Calculated properties

With r²SCAN, we obtain for OsPS (space group No. 14) (temperature: 300) a phonon mean free path at 50% cumulative lattice thermal conductivity at 300 K (BTE, r2SCAN) of 223.3 nm.
With PBEsol, we obtain for Föppl-structure lithium peroxide (-3% biaxial strain in the (11-20) plane) a lowest ω_opt(Γ) (< 0 if imaginary) of 143.5 cm⁻¹.
With r²SCAN, we obtain for PtLi2H2 (space group No. 139) an electrical resistivity of a square nanowire 8 nm wide at 300 K (r2SCAN) of 15.6 μΩ-cm.
Calculations on a sheet of Mo2S2SeTe (space group Cm) (2 layers) with PET-OMat-S+D3(BJ) (machine-learned potential) yield an energy of cleavage of 0.60 J m-2.